| formula | symmetry | system | method | remark | result |
|---|---|---|---|---|---|
| HgGa4Sb4Te | R3m, #160 | antimony-site vacancy, 3a site at (0, 0, 0.05) | r2SCAN+rVV10 with HSE06 band edges | further charges may be stable | charge-state transition level (0/1-) referenced to the VBM 0.09 eV; charge-state transition level (0/1-) under the CBM 0.48 eV |
| BaPd2S4 | P21/m | Pd vacancy, site 2e at 0.52 0.25 0.01 | r2SCAN with HSE06 band edges | further charges may be stable | charge-state transition level (2+/1+) referenced to the VBM 0.31 eV; charge-state transition level (2+/1+) under the CBM 1.47 eV; charge-state transition level (1-/2-) referenced to the VBM 1.44 eV; charge-state transition level (1-/2-) under the CBM 0.34 eV |
| Mg3In4Ga | I4/mmm, #139 | - | r2SCAN | - | 4p orbital population per Ga atom (occupied states) 2.1; mean energy of the filled gallium 4p states measured from the Fermi level -3.51 eV |
| C49 TiSi2 | Cmcm | - | TASK | - | N(E) within ~0.4 eV of EF 0.241 states/eV per atom |
| CuFeP2O7 | P1, #1 | - | r2SCAN+U | - | mean force-constant self-term for Cu 117 N/m; mean force-constant self-term for Fe 192 N/m; mean force-constant self-term for P 948 N/m; mean force-constant self-term for O 346 N/m |
| F-43m AlSb(110) on Cmce Ba5Sb4(001) | - | - | r2SCAN+rVV10 | - | interface separation energy 0.536 J m-2; shortest nearest-neighbor distance across the interface 2.82 Å; interfacial dipole 1.96 eV |
| YSc5N6 | C2/m, #12 | chromium dopant on a scandium site, Wyck. 4h, x/a = 0, y/b = 0.17, z/c = 0.5 | r2SCAN with HSE06 band edges | - | charge-state transition level (3+/2+) under the CBM 0.94 eV; charge-state transition level (2+/1+) under the CBM 0.87 eV; charge-state transition level (1+/0) under the CBM 0.81 eV |
| YAu4In3 | R-3m, #166 | - | r2SCAN | metallic, and in good metals electrons carry most of the heat | B/G 7.75; longitudinal sound velocity 2.76 km s⁻¹; transverse acoustic velocity 0.92 km s⁻¹; Debye-averaged speed of sound 1.04 km s⁻¹; characteristic Debye temperature Θ 112 K; minimum phonon thermal conductivity 0.33 W m-1 K-1 |
| CoB | Pnma | -1.6% biaxial strain in the (001) plane | HSE06 | without LO-TO splitting | highest-frequency Γ mode without LO–TO splitting 768 cm^-1 |
| trigonal HfSe2(0001) on top of hexagonal WSe2(0001) | - | - | r2SCAN+rVV10 | - | interface separation energy 0.282 J m-2; shortest nearest-neighbor distance across the interface 3.57 Å; interfacial dipole 0.0931 eV |
| CuNb2Te4 | P3m1, #156 | - | r2SCAN+rVV10 | - | N(EF) 0.48 per eV per atom |
| Cs2ZnSe2 | Ibam | - | r2SCAN+rVV10 | - | 5p orbital population per Cs atom (occupied states) 6.0; occupied Cs 5p band centre relative to the VBM -8.26 eV; 3d orbital population per Zn atom (occupied states) 10; occupied Zn 3d band centre relative to the VBM -5.88 eV; 4p orbital population per Se atom (occupied states) 5.3; occupied Se 4p band centre relative to the VBM -1.16 eV |
| Li7IrO6 | R3 | - | r2SCAN | - | maximum local spin magnetic moment μ_spin within a sphere 0.82 μB |
| K2InNpCl6 | C2/m, #12 | - | r2SCAN+U | - | magnetization M 0.40 μ_B/atom |
| AlAs | F-43m, #216 | vacancy-mediated phosphorus diffusion on the arsenic sublattice, zinc-blende, -1 charge state | r2SCAN | - | ΔEm for 3D migration 2.57 eV; maximum E_saddle among steps that move the dopant 2.57 eV |
| Cu2CdSiSe2Te2 | C2, #5 | -3% [001] uniaxial strain | PBEsol | - | volume 24.4 Å^3/atom |
| Ti15Te10Br2 | Cm, #8 | near configuration | LDA | - | N(E) within ~0.4 eV of EF 0.833 states/eV per atom |
| Sr2Ir4Ga3Ge | P-4m2, #115 | - | r2SCAN | - | ρλ product along the least favorable axis 37.1 ×10⁻¹⁶ Ω m² |
| Sr2InGaTe5 | Cmc2_1, #36 | - | r2SCAN+rVV10 shifted to the HSE06 gap | - | calculated absorption onset relative to the band gap 0.21 eV; absorption threshold for vertical transitions at α = 10 μm⁻¹ 1.94 eV; direct-transition absorption coefficient α(589 nm) 14 per μm; ideal solar cell efficiency for a 0.5 μm thick absorber with direct absorption only 25.7 % |
| Ag2CrSe2F | Pmmn | spins ferromagnetic | PBEsol | - | enthalpy of formation -0.49 eV atom⁻¹ |
| CrW2O6 | P3, #143 | - | r2SCAN+U | - | spontaneous magnetization 0.71 T |
| NdNi9Si2 | I4_1/amd, #141 | - | r2SCAN | - | optical reflectivity R at 450 nm 61 %; optical reflectivity R at 550 nm 65 %; optical reflectivity R at 633 nm 67 %; optical reflectivity R at 650 nm 67 % |
| Ca2ZnMoO6 | P21/c | holes | HSE06 + SOC | - | maximum S²σ/τ at 300 K 33 ×10¹⁰ W/(m K² s); maximum S²σ/τ at 600 K 41 ×10¹⁰ W/(m K² s); maximum S²σ/τ at 900 K 41 ×10¹⁰ W/(m K² s) |
| BaCaAs2 | P-62m, #189 | - | r2SCAN+rVV10 | - | ab-plane hole mass 0.92 m_0; hole effective mass along c 0.51 m_0 |
| CaLaAuCu | P3m1, #156 | - | optPBE-vdW | - | N(E) within ~0.2 eV of EF 0.948 states/eV per atom; Fermi-surface average of vF 2.651 10⁵ m/s |
| V4Ge2C | Pbam | - | r2SCAN | - | average partial charge on vanadium by Bader partitioning 0.98 e; average partial charge on germanium by Bader partitioning -1.01 e; average partial charge on carbon by Bader partitioning -1.88 e |
| ScCu5Ga7 | Cm, #8 | - | LDA | - | N(E) within ~0.4 eV of EF 0.270 states/eV per atom |
| C9H16N3O2P | P2_1, #4 | - | r2SCAN+rVV10 | - | density of states effective mass for electrons 6.0 m_0; effective density of states for electrons at T = 300 K 3.6e+20 per cm³; spacing of the two lowest CBs 0.00 eV; effective mass (holes) 4.6 m_0; valence-band density-of-states effective mass 5.0 m_0; effective density of states in the valence band at 300 K 2.8e+20 per cm³ |
| SrAgSb | P6_3/mmc, #194 | - | r2SCAN+rVV10 | - | DOS at the Fermi level (SOC included) 0.004 per eV per atom |
| BiTeO4 | C2, #5 | bismuth-site vacancy, Wyckoff position 4c at (0.23, 0.51, 0.1), growth conditions giving the defect its lowest formation energy | r2SCAN with HSE06 band edges | further charges may be stable | formation energy at the VBM for charge state +3 3.68 eV; formation energy at the VBM for charge state +1 3.53 eV; formation energy at the VBM for charge state 0 5.05 eV; formation energy at the VBM for charge state -1 6.60 eV |
| NiCo2Ge2 | P4/mbm, #127 | at 20 GPa | LDA | - | N(E) within ~0.2 eV of EF 0.623 states/eV per atom |
| HfNi2Cu | I4/mmm, #139 | - | r2SCAN | - | absolute value of the nuclear quadrupole coupling constant of nickel 0.184 MHz; max. NQR freq. (Ni) 0.092 MHz; EFG tensor eigenvalue Vzz for Cu -4.77 ×10²¹ V/m²; asymmetry parameter of the electric field gradient at Cu 0.00; absolute value of the nuclear quadrupole coupling constant of copper 25.4 MHz; max. NQR freq. (Cu) 12.7 MHz |